Ti2IrAl3 (space group P6_3/mmc) was studied in r2SCAN meta-GGA, where its magnetic moment per atom equals 0.4 Bohr magnetons per atom.